At the DFT (r2SCAN) level, VZn2 [Cmcm, #63] shows an average volume per atom of 13.9 Å^3/atom. According to r2SCAN+rVV10, an AgVP2S6(010) slab [P2/c, #13] (terminated by Ag over 2 S) has a half the trace of the surface stress tensor (tensile positive) of 0.1 N/m.